We ran PBEsol on FeNi₇ in Fm-3m, No. 225 and found that its phonon-limited electrical resistivity at 300 K in the lowest-resistivity direction is 2.03 μΩ-cm, its mean current spin polarization ⟨P⟩ (e-ph scattering only) is 87 %, its abs(mean current spin polarization), e–ph scattering only is 87 % and its max. current spin polarization P_max over all directions (e–ph scattering only) is 87 %.